Computed values

At the DFT (r2SCAN) level, AgMgAsO4 [I-4] (at 300 K) shows a phonon frequency below which 50% of the heat is carried of 35 cm^-1 and a phonon frequency below which 90% of the heat is carried of 244 cm^-1.

According to r2SCAN+U, Al1 Cr1 O6 Sb1 [P4$_2$nm] (temperature: 300 K) has a phonon frequency below which 50% of the heat is carried of 97 cm^-1 and a phonon frequency below which 90% of the heat is carried of 264 cm^-1.

According to DFT (r2SCAN), double perovskite Ca$_3$TeO$_6$ (temperature: 600 K) has a phonon frequency below which 50% of the heat is carried of 63 cm^-1 and a phonon frequency below which 90% of the heat is carried of 264 cm^-1.

According to DFT (r2SCAN), RbCuO2 [Cmcm] (at 300 K) has a phonon frequency below which 50% of the heat is carried of 158 cm^-1 and a phonon frequency below which 90% of the heat is carried of 337 cm^-1.

According to DFT (r2SCAN), Na3Gd(CO3)3 [Ama2] (at 300 K) has a phonon frequency below which 50% of the heat is carried of 48 cm^-1.

At the DFT (r2SCAN) level, perite PbBiO$_2$Cl (temperature: 300 K) shows a phonon frequency below which 50% of the heat is carried of 48 cm^-1 and a phonon frequency below which 90% of the heat is carried of 305 cm^-1.

At the r2SCAN+rVV10 level, ordered Cd$_{0.5}$Zn$_{0.5}$Se [R3m] (temperature: 300 K) shows a phonon frequency below which 50% of the heat is carried of 34 cm^-1 and a phonon frequency below which 90% of the heat is carried of 85 cm^-1.

According to r2SCAN+rVV10, Ba1 Cu1 Sc1 Se1 Te2 [Cmcm] (temperature: 300 K) has a phonon frequency below which 50% of the heat is carried of 41 cm^-1 and a phonon frequency below which 90% of the heat is carried of 111 cm^-1.

At the r2SCAN+U level, LiCaCrF6 [P-31c] (at 300 K) shows a phonon frequency below which 50% of the heat is carried of 65 cm^-1 and a phonon frequency below which 90% of the heat is carried of 191 cm^-1.

According to DFT (r2SCAN), Hf1 Mg2 O4 [C2/m] (temperature: 300 K) has a phonon frequency below which 50% of the heat is carried of 57 cm^-1 and a phonon frequency below which 90% of the heat is carried of 256 cm^-1.

At the DFT (r2SCAN) level, Ag1 As3 Ge2 [Cc] (temperature: 600 K) shows a phonon frequency below which 50% of the heat is carried of 29 cm^-1 and a phonon frequency below which 90% of the heat is carried of 98 cm^-1.

According to DFT (r2SCAN), Ag1 O4 Te1 [P2$_1$/c] (temperature: 600 K) has a phonon frequency below which 50% of the heat is carried of 71 cm^-1 and a phonon frequency below which 90% of the heat is carried of 180 cm^-1.

According to DFT (r2SCAN), Be2Sn2As3P [C2] (at 300 K) has a phonon frequency below which 50% of the heat is carried of 47 cm^-1 and a phonon frequency below which 90% of the heat is carried of 88 cm^-1.

At the DFT (r2SCAN) level, Ge1 O6 Sc2 Zn1 [R3] (temperature: 600 K) shows a phonon frequency below which 50% of the heat is carried of 69 cm^-1 and a phonon frequency below which 90% of the heat is carried of 245 cm^-1.

At the DFT (r2SCAN) level, As1 Mn2 P1 Sr1 [I4mm] (temperature: 300 K) shows a phonon frequency below which 50% of the heat is carried of 60 cm^-1 and a phonon frequency below which 90% of the heat is carried of 161 cm^-1.

According to DFT (r2SCAN), Ge1 N4 Si1 Zn2 [P2$_1$] (temperature: 300 K) has a phonon frequency below which 50% of the heat is carried of 69 cm^-1 and a phonon frequency below which 90% of the heat is carried of 123 cm^-1.

According to r2SCAN+U, RbCr(SO4)2 [P-3] (at 300 K) has a phonon frequency below which 90% of the heat is carried of 327 cm^-1.

At the r2SCAN+rVV10 level, CdAlSbTe [R3m] (at 300 K) shows a phonon frequency below which 50% of the heat is carried of 42 cm^-1 and a phonon frequency below which 90% of the heat is carried of 85 cm^-1.

According to DFT (r2SCAN), Ca2GaRuO6 [P21/c] (at 300 K) has a phonon frequency below which 50% of the heat is carried of 89 cm^-1 and a phonon frequency below which 90% of the heat is carried of 207 cm^-1.

According to DFT (r2SCAN), rutile SnO2 [P42/mnm] (at 300 K) has a phonon frequency below which 50% of the heat is carried of 104 cm^-1 and a phonon frequency below which 90% of the heat is carried of 232 cm^-1.

According to r2SCAN+rVV10, Ca5 Mg1 Se6 [C2/m] (temperature: 300 K) has a phonon frequency below which 50% of the heat is carried of 60 cm^-1 and a phonon frequency below which 90% of the heat is carried of 127 cm^-1.

According to DFT (r2SCAN), B4 V3 [Immm] (temperature: 300 K) has a phonon frequency below which 50% of the heat is carried of 155 cm^-1 and a phonon frequency below which 90% of the heat is carried of 244 cm^-1.

According to DFT (r2SCAN), Nb1 Pd2 [Immm] (temperature: 600 K) has a phonon frequency below which 50% of the heat is carried of 105 cm^-1 and a phonon frequency below which 90% of the heat is carried of 167 cm^-1.

According to DFT (r2SCAN), Cu1 S7 Si1 Tb3 [P6$_3$] (temperature: 300 K) has a phonon frequency below which 50% of the heat is carried of 40 cm^-1 and a phonon frequency below which 90% of the heat is carried of 92 cm^-1.